Simulation summary

DFT-r2SCAN gives Na3NpHf2N6 (space group C2/m) a hole effective mass at 7° from [101] of 1.8 m₀, a hole effective mass along the b axis of 2.2 m₀ and a hole effective mass at 4° from [101̄] of 3.7 m₀.
r2SCAN+rVV10 gives Na₃Tl₂I₅ (space group R3̄m, rhombohedral) an effective mass of holes in the a–b plane of 1.5 m₀ and an effective mass of holes in the c direction of 0.44 m₀.
DFT-r2SCAN gives Rb₂KPbF₈ (space group P2/m, monoclinic) an effective hole mass along a direction 21° from the a axis of 19 m₀ and a hole effective mass along the b axis of 43 m₀.
DFT-r2SCAN predicts that jeremejevite Al₆(BO₃)₅F₃ has an effective mass of holes in the a–b plane of 19 m₀ and an effective mass of holes in the c direction of 2.9 m₀.
r2SCAN+U predicts that Mn₃(PO₄)₂ (space group P2₁/c, monoclinic) has a hole effective mass along the b axis of 1.2 m₀ and an out-of-plane hole effective mass (⊥ ab) of 21 m₀.
r2SCAN+rVV10 gives MgGaAlTe₂Se₂ (space group C2, monoclinic) an effective hole mass along a direction 2° from the a axis of 0.26 m₀, a hole effective mass along the b axis of 1.6 m₀ and a hole effective mass at 2° from the normal to the ab plane of 20 m₀.
r2SCAN+rVV10 gives K₄GaBr₇ (space group C2, monoclinic) a hole effective mass along the a axis of 4.2 m₀ and a hole effective mass along the b axis of 16 m₀.
r2SCAN+U gives SrWF₆ (space group P1̄, triclinic) a hole effective mass at 12° from [011̄] of 32 m₀.
r2SCAN+U gives Li4TiMoO6 (space group C2) a hole effective mass along the b axis of 7.5 m₀, a hole effective mass at 14° from [101] of 8.4 m₀ and a hole effective mass at 14° from [101̄] of 18 m₀.
DFT-r2SCAN predicts that KAuC₂ (space group P4/mmm, tetragonal) has an effective mass of holes in the a–b plane of 3.9 m₀ and an effective mass of holes in the c direction of 0.31 m₀.
r2SCAN+U gives LiCr₂VO₆ (space group R3, rhombohedral) an effective mass of holes in the a–b plane of 5.1 m₀ and an effective mass of holes in the c direction of 2.4 m₀.
DFT-r2SCAN predicts that La₂CuSbS₅ (space group Ima2, orthorhombic) has a hole effective mass along the a axis of 1.2 m₀, a hole effective mass along the b axis of 3.9 m₀ and an effective mass of holes in the c direction of 4.0 m₀.